{"formula": "ZrSeS on MoTe2", "xc": "r²SCAN+rVV10", "E_b [meV/Å^2]": 15.7, "vertical distance between the layers [Å]": 3.54, "dipole-induced potential step at the interface [eV]": 0.198}
{"formula": "ScOBr/In2Se3-oct van der Waals heterostructure", "xc": "r²SCAN+rVV10", "E_b [meV/Å^2]": 10.1, "vertical distance between the layers [Å]": 3.52, "dipole-induced potential step at the interface [eV]": -0.0320}
{"formula": "WSi2N4 on Mo0.5W0.5Te2", "xc": "r²SCAN+rVV10", "E_b [meV/Å^2]": 18.56, "vertical distance between the layers [Å]": 3.60, "dipole-induced potential step at the interface [eV]": -0.162}
{"formula": "In2Se3-up/SnSe van der Waals heterostructure", "xc": "r²SCAN+rVV10", "remark": "unreliable, as it has next to no gap", "E_b [meV/Å^2]": 19.43, "vertical distance between the layers [Å]": 3.272, "dipole-induced potential step at the interface [eV]": 0.661}
{"formula": "GaS/Sb2Te3 van der Waals heterostructure", "xc": "r²SCAN+rVV10", "E_b [meV/Å^2]": 13.3, "vertical distance between the layers [Å]": 3.61, "dipole-induced potential step at the interface [eV]": 0.00129}
{"formula": "HfSe3 on GeBi2Te4", "xc": "r²SCAN+rVV10", "E_b [meV/Å^2]": 15.5, "vertical distance between the layers [Å]": 3.62, "dipole-induced potential step at the interface [eV]": -0.0436}